Computed values

r²SCAN run on tetragonal Ca3CdPb2 (space group P4/nmm, no. 129) finished: cell volume (12 atoms) = 348.2 Å³